Simulation summary

Ca3CoRhO6 (space group P-1, triclinic)
functional: r²SCAN+U
frequency of the highest phonon mode: 668 cm⁻¹
mean phonon frequency: 311 cm⁻¹
TD derived from the average phonon frequency: 596 K
widest phononic band gap: 47 cm⁻¹
ZPVE: 57.8 meV/atom
cV(298 K): 0.590 J/(g K)